r2SCAN+U run on Fr₂LiCr₃F₁₂ (R3̄m) finished: formation energy relative to the convex hull = 0.0 meV/atom, theoretical density = 5.08 g/cm^3, formation energy with SOC = -3.113 eV atom⁻¹
r2SCAN+rVV10 run on NaHg₂OsO₄ (I4̄m2) finished: magnitude of the O quadrupole coupling constant = 4.22 MHz, highest pure quadrupole resonance frequency of oxygen = 1.14 MHz
r2SCAN+rVV10 run on C₁₄H₁₀F₆N₆ (C2/c) finished: formation energy relative to the convex hull = 297 meV/atom, atomisation energy per atom = 4.97 eV atom⁻¹, theoretical density = 1.80 g/cm^3
r2SCAN meta-GGA run on Mn5Si3-type Y₅Si₃ finished: ΔHf = -0.8 eV atom⁻¹